Q: What does HSE06 hybrid DFT give for tetragonal Mo2PbSrO8 in I-4 (+1.6% strain along [001], no Poisson relaxation)?
A: The average nearest-neighbour interatomic distance is 1.912 Å, the shortest Pb–neighbor distance in the first coordination shell is 2.657 Å and the longest center-to-vertex distance in the Pb coordination polyhedron is 2.662 Å.